First-principles data

Q: What does r2SCAN meta-GGA give for eta-Ta2N3 [Pnma, No. 62]?
A: The minimum tantalum–nitrogen bond distance d_min is 2.09 Å.

Task: estimate the r²SCAN+rVV10 result for TcLi2I6 [R-3, No. 148].
Answer: monolayer electron affinity 5.11 eV, vertical distance between the top and bottom atoms of a layer 3.23 Å, single-layer strain on separation from the parent crystal 0.0 %, interlayer d-spacing of the bulk 6.63 Å and min. interlayer contact length 4.11 Å

Task: estimate the DFT (PBEsol) result for Al2Ni3Si [P-3m1, No. 164].
Answer: bulk modulus B 188 GPa

Task: estimate the r²SCAN+rVV10 result for In5Zr2Te2 [I4/mmm, No. 139] (ISPIN = 1).
Answer: theoretical band gap 0.0 eV

Task: estimate the r2SCAN meta-GGA result for AuAsF6 [F-43m, No. 216].
Answer: formation energy relative to the convex hull 83 meV atom⁻¹, cohesive energy 3.23 eV/atom, crystallographic density Dx 5.36 g/cm^3 and heat of formation with spin-orbit effects included -1.767 eV/atom

Q: What does r2SCAN meta-GGA give for BiCuF6 [R-3] (remark: without LO-TO splitting)?
A: The highest-frequency Γ mode without LO–TO splitting is 488 cm^-1.

Task: estimate the r²SCAN+rVV10 result for RbPCl6 [C2/c, No. 15].
Answer: electron effective mass m* along a direction tilted 11° from the reciprocal axis a* 1.9 m_0, electron effective mass in a direction tilted 11 degrees from the c axis 5.2 m_0 and electron m* (∥ b) 5.7 m_0

Q: What does r²SCAN+rVV10 give for Ag5Br4F2 [C2/m, No. 12]?
A: The ωp is 1.50 eV, the vF,rms is 2.06 ×10⁵ m/s, the bulk resistivity × electron mean free path is 47.8 ×10⁻¹⁶ Ω m², the ωp,min is 0.74 eV, the ωp,max is 2.21 eV and the ρ × λ (best axis) is 24.3 ×10⁻¹⁶ Ω m².

Task: estimate the HSE06 hybrid DFT result for 3R-CuLaO2.
Answer: theoretical minimum vertical gap between the valence and conduction bands 3.94 eV

Task: estimate the r2SCAN meta-GGA result for V12NiSi3 [Pmmm].
Answer: V-3d N(EF) per eV per V atom 1.16, Ni-3d N(EF) per eV per Ni atom 0.53 and Si-3p N(EF) per eV per Si atom 0.17

Task: estimate the r²SCAN+DMFT at 600 K result for V2Rh3O10 [P4_2/mnm, No. 136].
Answer: proportion of states on the magnetic ions at the poorer edge of the DMFT band gap, defined as 0 if the gap is absent or set by a broad band 0.00 %

Task: estimate the r2SCAN meta-GGA result for K2TeOF4 [Cmcm].
Answer: average electron effective mass 1.90 m_0

Q: What does r2SCAN meta-GGA give for OsAlBiO6 [P312, No. 149]?
A: The Bi-6s N(EF) per eV per Bi atom is 0.038, the Bi-6p N(EF) per eV per Bi atom is 0.058, the Al-3p N(EF) per eV per Al atom is 0.011, the Os-5d N(EF) per eV per Os atom is 0.78 and the O-2p N(EF) per eV per O atom is 0.14.

Task: estimate the r2SCAN meta-GGA result for ordered Hf0.75Zr0.25N [Pm-3m, No. 221].
Answer: density of states at the Fermi level with spin-orbit coupling 0.31 per eV per atom and cohesion energy calculated with SO coupling 7.24 eV/atom

Q: What does r2SCAN meta-GGA give for WPd2Pt3 [P2/m]?
A: The ωp is 5.57 eV, the vF,rms is 4.90 ×10⁵ m/s, the bulk resistivity × electron mean free path is 8.50 ×10⁻¹⁶ Ω m², the ωp,min is 3.45 eV, the ωp,max is 7.26 eV and the ρ × λ (best axis) is 5.23 ×10⁻¹⁶ Ω m².

Q: What does r2SCAN meta-GGA give for InRh5Mg2B2 [P4/mbm, No. 127]?
A: The average interband ε₂ between 800 and 2500 nm is 31.

Task: estimate the r2SCAN meta-GGA result for Sn4PtRhBa2 [Amm2, No. 38].
Answer: shear modulus 24.2 GPa, Young's modulus 63.8 GPa, negative ratio of transverse to axial strain 0.32, crystallographic density Dx 8.00 g/cm^3, B 56.8 GPa and elastic anisotropy index Aᵁ 1.2

Task: estimate the r2SCAN meta-GGA result for the (001) surface of ScFe2Si2 [Pbcm].
Answer: surface energy γ 1.9 J m⁻²

Q: What does r2SCAN meta-GGA give for Bi2TbO4I [P4/mmm, No. 123] (at 300 kelvin)?
A: The ω at 50% κph accumulation is 62 cm^-1 and the ω at 90% κph accumulation is 274 cm^-1.

Task: estimate the r²SCAN+rVV10 result for tetragonal MoO2(101) grown on TaN(11-20) (P-6m2).
Answer: work of separation 3.93 J m⁻² and closest atomic contact across the interface 2.08 Å

Q: What does r2SCAN meta-GGA give for InGeO2 [R3m]?
A: The cell volume per atom is 15 Å^3/atom.

Task: estimate the r²SCAN+rVV10 shifted to the HSE06 gap result for ErCsS2 [R-3m, No. 166] (remark: 4f levels left out).
Answer: direct absorption onset at α = 1 μm⁻¹ 3.68 eV, theoretical absorption edge offset above Eg 0.69 eV, direct absorption onset at α = 10 μm⁻¹ 3.84 eV, 589 nm absorption coefficient due to k-conserving transitions 0.00 per μm and ideal solar conversion efficiency of a 0.5 micron thick PV cell without phonon-assisted absorption 0.5 %

Q: What does r²SCAN+rVV10 give for AlKTe2 [Fdd2, No. 43]?
A: The cell volume per atom is 35 Å^3/atom.

Q: What does SevenNet-l3i5 (machine-learned potential) give for CuNaC2 [P4/mmm, No. 123]?
A: The enthalpy of formation is 0.2 eV/atom.

Q: What does r2SCAN meta-GGA give for K2ScGaF6 [Fm-3m]?
A: The average electron effective mass is 1.90 m_0.

Q: What does r²SCAN shifted to the HSE06 gap give for TbTmCF2 [P3m1] (remark: 4f levels left out)?
A: The theoretical absorption edge offset above Eg is 0.19 eV, the direct absorption onset at α = 10 μm⁻¹ is 2.27 eV, the 589 nm absorption coefficient due to k-conserving transitions is 0.00 per μm and the ideal solar conversion efficiency of a 0.5 micron thick PV cell without phonon-assisted absorption is 17.8 %.

Q: What does r²SCAN+U give for Li2NiSnP2O8 [P2_1/m, No. 11]?
A: The formation energy relative to the convex hull is 86 meV atom⁻¹, the crystallographic density Dx is 3.80 g/cm^3 and the heat of formation with spin-orbit effects included is -2.195 eV/atom.

Q: What does r2SCAN meta-GGA give for a CrSeS(211) slab [Imma, No. 74]?
A: The surface energy γ is 0.3 J m⁻².

Task: estimate the r2SCAN meta-GGA result for GaNi2La6 [Immm, No. 71].
Answer: La-5d N(EF) per eV per La atom 0.75, La-4f N(EF) per eV per La atom 0.093, Ni-3d N(EF) per eV per Ni atom 0.24, Ga-4s N(EF) per eV per Ga atom 0.039 and Ga-4p N(EF) per eV per Ga atom 0.30

Task: estimate the r2SCAN meta-GGA result for AuPtSc2Ge2 [P3m1, No. 156].
Answer: volume-normalised absorption cross-section of a small spherical particle in water over 400–700 nm 11 μm²/μm³ and volume-normalised absorption cross-section of a small spherical particle in water over 700–1350 nm 5.5 μm²/μm³

Task: estimate the PBEsol+DMFT result for Re2WV2 [R-3m, No. 166].
Answer: max. long-lived d moment (PM state) 0.124 Bohr magnetons, largest instantaneous d-shell magnetic moment 1.771 Bohr magnetons and quasiparticle mass enhancement factor m*/mb 1.106

Task: estimate the r2SCAN meta-GGA result for Al6MnLa [P4/mmm, No. 123] (spin-polarized, FM).
Answer: unit-cell parameter a 4.273 Å, c-axis length 8.581 Å, crystallographic density Dx 3.770 g/cm^3 and ⟨dNN⟩ 2.649 Å